DFT results

Q: What does DFT-r2SCAN give for cubic CoFeGaIr in F-43m?
A: The imaginary part of the interband dielectric function at 3 eV is 17 and the imaginary part of the interband dielectric function at 5 eV is 8.8.

Task: estimate the DFT-r2SCAN result for trigonal CsFeMnO₆ in P-31m (remark: not the ground state).
Answer: cell parameter a 4.891 angstrom, length of lattice vector c 13.37 angstrom, mass density 4.075 g/cm^3 and mean NN distance 1.958 angstrom